tetragonal AlPb4Ca5 (P4/mmm, #123); GGA-PBEsol; unit cell volume (10 atoms): 280.3 Å³
cubic Ag3SO4F (P-43m, #215); GGA-PBEsol; unit-cell volume (9 atoms): 122.4 Å³
monoclinic ZnCs2O2 (P2_1/c, #14); r²SCAN; unit-cell volume (20 atoms): 487.8 Å³
monoclinic SnGe7 (Cm, #8); DFT-LDA; unit cell volume (16 atoms): 370.5 Å³
orthorhombic Rh2UGe2 (Fmmm, #69); GGA-PBEsol; unit-cell volume: 336.5 Å³; number of formula units Z: 4
monoclinic ScSb3Se4Te2 (Pm, #6); r²SCAN+D3(BJ); volume of the conventional unit cell (Z = 1): 282.7 Å³
Pt2RhSi (C2/m); r²SCAN; volume of the unit cell (16 atoms): 228.8 Å³; volume per atom: 14.30 Å³
GaNbO4 (I-4); BLYP; unit cell volume (12 atoms): 301.8 Å³; volume per atom: 25.15 Å³
cubic MgBiY3Se3 (Pm-3m, #221); r²SCAN+rVV10; cell volume (8 atoms): 205.5 Å³
PdNiPtSi2 (Pmc21); HSE; unit cell volume (10 atoms): 131.5 Å³
Ti2Ir3Al (Cmmm); r²SCAN; unit cell volume: 348.2 Å³; number of atoms in the cell: 24
Co2TaAl (P4/mmm); rSCAN; unit cell volume (4 atoms): 50.13 Å³
orthorhombic Sc2TeS2 (Fddd, #70); r²SCAN; unit-cell volume: 1956 Å³; number of atoms in the cell: 80
monoclinic HfTeS (P2/m, #10); r²SCAN+rVV10; cell volume V: 646.6 Å³; number of formula units Z: 8
cubic La2MgCa (Fm-3m, #225); optB88-vdW; unit cell volume: 540.4 Å³; number of atoms in the cell: 16
orthorhombic MgCdS2 (Pmn2_1, #31); r²SCAN; unit cell volume: 191.8 Å³; number of formula units Z: 2